Simulation summary

[GGA-PBEsol] CaLa3H8 [Pm-3m]: rise of the phonon-limited resistivity with temperature at 300 K = 0.40 % per K
[GGA-PBEsol] YbPd2Ge2 [I4/mmm]: rise of the phonon-limited resistivity with temperature at 300 K = 0.35 % per K